1. triclinic C10H17NO3S in P-1, No. 2: r2SCAN+rVV10 E_form -0.33 eV per atom
2. tetragonal Ag3PdTi8 in P4/mmm, No. 123: r2SCAN L* (CIELAB colour) 82, a* -2, colour coordinate b* 1, CIE 1976 a,b chroma 2
3. orthorhombic NiLaCa2 in Cmcm, No. 63: r2SCAN number of electrons in occupied 5d states per La atom 2.8, normalized first moment of the occupied La 5d projected density of states about E_F -1.39 eV, number of electrons in occupied 4f states per La atom 0.2, normalized first moment of the occupied La 4f projected density of states about E_F -1.67 eV, number of electrons in occupied 3d states per Ni atom 9.0, normalized first moment of the occupied Ni 3d projected density of states about E_F -1.97 eV
4. triclinic Sr2P4O12·6H2O in P-1, No. 2: r2SCAN band-gap shift per unit pressure 81.8 meV/GPa, calculated dE_g/d ln V -3.39 eV, calculated direct-gap volume deformation potential a_V -2.44 eV, bulk modulus B 41.4 GPa
5. orthorhombic NiCa2 in Pnma, No. 62: r2SCAN+rVV10 calculated electronic band gap 0.00 eV
6. rhombohedral SmNaSe2 in R-3m, No. 166, Fe-for-Sm substitution: r2SCAN+rVV10 with HSE06 band edges non-4f unpaired-electron count for net charge +1 4, non-4f unpaired-electron count for net charge 0 5, non-4f unpaired-electron count for net charge -1 4
7. cubic SrBa2SeO6 in Fm-3m, No. 225, native O interstitial: r2SCAN with HSE06 band edges (remark: further charges may be stable) zero-phonon line for electron capture in charge state -1 1.01 eV, relaxation energy E_rel (electron capture, initial charge -1) 0.92 eV, mean phonon energy E_ph for capture of an electron by the -1 charge state 46 meV, HR factor S, lower limit (e⁻ capture, charge state -1) 19.9, classical barrier height E_b for radiationless electron capture at defect charge -1 0.00 eV
8. NdMn2O5 in Pbam: r2SCAN+U incompressibility 170 GPa